Simulation summary

Formula; Space group; Case; expt.; Functional; PBEsol harmonic phonon heat capacity CV at 298 K [J/(mol K)]
epsilon-tantalum nitride (TaN); P-62m; -; heat capacity = 41 J/(mol K) (ε, hexagonal); PBEsol, harmonic, at constant volume; 35.8
Pt; Fm-3m; element: Pt; heat capacity = 26.1 J/(mol K) (fcc, 293 K); PBEsol, harmonic, at constant volume; 24.2
Tl2MnSnTe4; I-42m; -; -; PBEsol, harmonic, at constant volume; 196.0
CrB-type tantalum monoboride (TaB); -; -; heat capacity = 47.34 J/(mol K) (CrB type); PBEsol, harmonic, at constant volume; 37.0